[HISS+SOC] LiAgZnSiSe₄ in I-4, no. 82: mean atomic volume = 23.2 Å3/atom
[PBEsol] Sr₂AuO₂Br in R-3m, no. 166: mean atomic volume = 22.7 Å3/atom
[r2SCAN+rVV10] Sr₄AcAsSe₄ in I4/mmm, no. 139: mean atomic volume = 31.1 Å3/atom
[r2SCAN] In3GaSb4 in I-42m, -2% uniaxial strain along [110]: mean atomic volume = 33.2 Å3/atom
[SCAN] hafnium niobium oxide HfNbO₄ in I-4m2, no. 119, under 4 GPa pressure: mean atomic volume = 13.4 Å3/atom
[AM05] strontium hafnium nitride SrHfN₂ in P4/nmm, no. 129: mean atomic volume = 16.4 Å3/atom
[MACE-MPA-0 (machine-learned potential)] Ga₇As₄Sb₃ in R3m, no. 160, under 8 GPa pressure: mean atomic volume = 23.4 Å3/atom
[r2SCAN] calcium silver sulfide CaAg₂S₂ in P-3m1, no. 164: mean atomic volume = 20.7 Å3/atom
[PBEsol] sodium calcium hafnium telluride Na₂CaHfTe₄ in P2/m, no. 10: mean atomic volume = 29.6 Å3/atom
[r2SCAN+rVV10] rubidium thallium yttrium chloride RbTl₂YCl₆ in R3, no. 146: mean atomic volume = 32.6 Å3/atom
[r2SCAN] barium tungsten nitride BaWN₃ in P1, no. 1: mean atomic volume = 16.9 Å3/atom
[r2SCAN] Co-Ni-Ag-Pt compound CoNi₂Ag₃Pt₆ in Pm, no. 6 (remark: doubtful): mean atomic volume = 14.9 Å3/atom
[PBEsol] CaRhSiN in P4/nmm, no. 129: mean atomic volume = 15.4 Å3/atom
[PET-MAD-S 1.6 (machine-learned potential)] Hg₂Be₃S₄Se in I-4m2, no. 119: mean atomic volume = 19.0 Å3/atom
[MACE-MPA-0 (machine-learned potential)] Co-Al compound Co₅Al₃ in Im-3m, no. 229: mean atomic volume = 11.4 Å3/atom
[HSE06] Mg₂SnSiN₄ in I-42m, no. 121, +0.5% uniaxial strain parallel to [001]: mean atomic volume = 12.0 Å3/atom